Simulation summary

According to GGA-PBEsol, Ta2RuN (P-6m2) has a formation energy from the elements of -0.5 eV atom⁻¹.